At the r2SCAN+rVV10 level, Cmcm TiSi2(010) on I4/mmm Sr4As2O(001) shows a shortest distance across of 2.51 Å and an interface dipole of 2.10 eV.

At the r2SCAN meta-GGA level, Y6AlSe3S2 in C2/m shows a reflectance (450 nm) of 29 %, a reflectance (550 nm) of 36 %, a reflectance (633 nm) of 45 % and a reflectance (650 nm) of 46 %.

At the r2SCAN+rVV10 level, Sr3O2Cl2 in C2/m shows an electron mass (along b) of 0.42 m_e, an electron mass (at 17° from a) of 0.43 m_e and an electron mass (at 17° from the normal to the ab plane) of 0.47 m_e.

At the r2SCAN meta-GGA level, BaRh2Zn3 in Cmcm shows an elastic constant (C44) of 41.9 GPa, an elastic constant (C55) of 23.5 GPa and an elastic constant (C66) of 13.1 GPa.

According to r2SCAN meta-GGA, Ba2CaB18 in P4/mmm has a states at the Fermi level per eV per atom of its element (Ba 5d) of 0.014, a states at the Fermi level per eV per atom of its element (Ca 3d) of 0.010 and a states at the Fermi level per eV per atom of its element (B 2p) of 0.011.

According to r2SCAN+rVV10, C19H13ClN2 in P-1 has a nearest neighbours (C–H) of 1.08 Å, a nearest neighbours (C–N) of 1.16 Å, a nearest neighbours (C–C) of 1.39 Å and a nearest neighbours (C–Cl) of 1.74 Å.

According to r2SCAN meta-GGA, Sc2Pt3Al9 in C2/c has a field gradient Vzz (Sc) of -0.90 ×10²¹ V/m², a field gradient's asymmetry (Sc) of 0.29, a quadrupole coupling size (Sc) of 4.76 MHz and a highest NQR line (Sc) of 1.01 MHz.

According to r2SCAN+rVV10, defect chalcopyrite ZnGa2Te4 in I-4 has a formation energy of -0.4 eV per atom.

According to r2SCAN meta-GGA, Sr6MgZn in I4/mmm has a theoretical band gap of 0.0 eV.

At the r2SCAN meta-GGA level, BaSrPdO3 in Imm2 shows an electron Frohlich coupling of 2.51, an electron polaron binding of 98 meV, a hole Frohlich coupling of 4.34, a hole polaron binding of 186 meV and a mean longitudinal polar phonon of 38 meV.

According to r2SCAN meta-GGA, Al3GaNPAs2 in Cm has a volume of 18 Å³ per atom.

According to r2SCAN meta-GGA, indium metal in I41/acd has a states at the Fermi level per eV per atom of its element (In 5s) of 0.094 and a states at the Fermi level per eV per atom of its element (In 5p) of 0.34.

At the r2SCAN+U shifted to the HSE06 gap level, Fe6O7F5 in Pm shows a theoretical onset above band gap of 0.30 eV, an onset of direct absorption at 10 per μm of 2.11 eV and an efficiency of an ideal solar cell 0.5 μm thick by direct absorption of 17.2 %.

According to r2SCAN+rVV10, Ca2InSbAs in P21/m has a bulk modulus of 50 GPa.

According to HSE06+D3, W2SbAs3S4 in Pc has a formation energy of -0.5 eV per atom.

According to r2SCAN + spin-orbit coupling, VMnNiPt in Pmmm has a magnetic anisotropy constant of 2.38 MJ/m³, a magnetic anisotropy energy of 0.39 meV per magnetic atom, a magnetic anisotropy field of 15 T, a magnetic hardness parameter of 4.32, a bound on the energy product of 32 kJ/m³ and a spin magnetisation of 0.40 T.

At the HSE06 hybrid DFT level, zirconium disulphide in Fd-3m shows a lowest optical phonon at the zone centre (negative if imaginary) of 58.72 cm⁻¹.

According to HSE06 hybrid DFT, V2OF5 in P1 has a formation energy of -3.2 eV per atom.

According to PET-OMat-S (machine-learned potential), BaGa in R-3m (+3% uniaxial strain along [11-20], other dimensions held) has an energy relative to the unstrained cell of 4.230 meV/atom and a uniaxial stress, positive in tension of 1.055 GPa.

According to r2SCAN+rVV10, the (110) surface of V4Fe5Al in P4/mmm (6.0 Å film) (remark: doubtful: it includes the strain energy of another functional's geometry) has a surface energy of 2.6 J/m².

At the PET-OMat-S (machine-learned potential) level, Ti2AlC in R-3m (-1% biaxial strain in the (11-20) plane) (remark: without LO-TO splitting) shows a highest zone-center phonon of 664 cm⁻¹.

According to r2SCAN+rVV10, C10H16MoN6 in P-1 has an electrons per atom (filled shells, H 1s) of 0.6 and a band centre from the valence band top (filled shells, H 1s) of -7.18 eV.

According to an optimally tuned hybrid (PBE-based, with a spin-orbit correction), antifluorite Mg2Ge in Fm-3m has a theoretical excess of the least direct gap over the band gap, by the optimally tuned hybrid of 1.15 eV.

According to r2SCAN meta-GGA, NiPd3 in I4/mmm has a colour CIELAB (L*) of 87, a colour CIELAB (a*) of 2, a colour CIELAB (b*) of 4 and a colour CIELAB (C*) of 4.

According to HSE06 hybrid DFT, the Ru_Hf defect in Hf18.18Si18.18N18.18O45.45 glass (remark: this method missed its lab check in oxides; a learned potential made the glass; only 3 of 6 sites gave a value) has a standard deviation over sites of the vertical level above valence band (charge 0 to +1) of 0.16 eV.

According to vdW-DF-cx, BaCdSn in P63mc has a formation energy of -0.6 eV per atom.

According to r2SCAN meta-GGA, calcium magnesium disilicate in C2/c has an electron Frohlich coupling of 2.36, an electron polaron binding of 170 meV, an electron polaron mass of 0.77 m_e and a mean longitudinal polar phonon of 70 meV.

At the r2SCAN meta-GGA level, PdF2-type zinc(II) fluoride shows a theoretical band gap of 4.3 eV. Measurements on ZnF2 (P42/mnm) find a band gap of 7.0 eV.

According to r2SCAN meta-GGA, NaOsO4 in I41/a has a mean Bader charge (Na) of 0.91 e, a mean Bader charge (Os) of 2.63 e and a mean Bader charge (O) of -0.89 e.

At the r2SCAN meta-GGA level, Hf12TiAl3 in P4/mmm shows a states at the Fermi level per eV per atom of its element (Hf 5d) of 0.92, a states at the Fermi level per eV per atom of its element (Ti 3d) of 1.37 and a states at the Fermi level per eV per atom of its element (Al 3p) of 0.30.

According to r2SCAN+rVV10, a film of Na2PtO2(011) (Immm) on BeO(10-10) (P63mc) has a work of separation of 0.76 J/m², a shortest distance across of 1.65 Å and an interface dipole of -1.83 eV.

At the mBJ level, RbCs2OCl in P4/mbm shows a median energy of the optical transitions of 12.88 eV.